Calculated properties

Cs2ZnSnTeSe3 (Cm) by PBEsol → unit cell volume 521.8 Å³, number of formula units Z 2
YTc2 intermetallic (C2/c, monoclinic) by r2SCAN → unit cell volume (Z = 16) 887.5 Å³
HfRb2F4Cl2 (C2/m, monoclinic) by r2SCAN → unit cell volume 402.6 Å³, number of formula units Z 2, volume per atom 22.37 Å³
Zr2InN (zirconium indium nitride) (P63/mmc, hexagonal) by r2SCAN → unit cell volume (Z = 2) 139.8 Å³, volume per atom 17.47 Å³